With PBEsol, we obtain for tungsten (Im-3m) a cell volume V (2 atoms) of 31.44 Å³ and a volume per atom of 15.72 Å³. Calculations on intermetallic Fe<sub>3</sub>Pt (P6<sub>3</sub>/mmc) with MEAM (force field) yield a unit-cell volume (16 atoms) of 201.5 Å³ and a volume per atom of 12.59 Å³. With r2SCAN+rVV10, we obtain for Sc<sub>3</sub>Te<sub>2</sub>S<sub>2</sub> (C2/m) a conventional cell volume of 329.4 Å³ and a number of atoms in the cell of 14. With LDA, we obtain for aluminum arsenate (I-4) a unit cell volume (12 atoms) of 174.4 Å³. With PBEsol, we obtain for lithium gallium aluminum oxide (Li<sub>2</sub>GaAlO<sub>4</sub>) (P-3m1) a cell volume V (8 atoms) of 82.46 Å³ and a volume per atom of 10.31 Å³. Calculations on Ca3Ag2Si (P4/mmm) with PBEsol yield a cell volume of 139.8 Å³ and a number of formula units Z of 1. With PBEsol, we obtain for rubidium lead antimonide (Rb<sub>2</sub>PbSb<sub>2</sub>) (Ibam) a conventional cell volume of 874.2 Å³, a number of atoms in the cell of 20 and a volume per atom of 43.71 Å³. Calculations on Gd3Y13O24 (P1) with r²SCAN yield a unit cell volume of 603.2 Å³ and a number of atoms in the cell of 40. Calculations on FrAgHgS2 (I-4m2) with PBEsol yield a unit-cell volume of 261.2 Å³ and a number of formula units Z of 2. Calculations on HfZr3Al2 (P-3m1) with r²SCAN yield a unit cell volume of 122.1 Å³ and a number of formula units Z of 1. Calculations on NbS<sub>2</sub>Cl<sub>2</sub> (C2/m) with LDA yield a cell volume V (20 atoms) of 406.0 Å³. Calculations on zirconium niobium nitride (ZrNbN<sub>2</sub>) (Fd-3m) with PBEsol yield a volume of the unit cell of 711.3 Å³, a number of atoms in the cell of 64 and a volume per atom of 11.11 Å³.